DFT results

crystal; symmetry; functional; result
LiCaMgSiN3; C2/m; r2SCAN; "unit cell volume 323.7 Å³; number of formula units Z 4"
CsHoS2; I4/mcm; r²SCAN+rVV10; "unit cell volume (Z = 4) 507.0 Å³; volume per atom 31.69 Å³"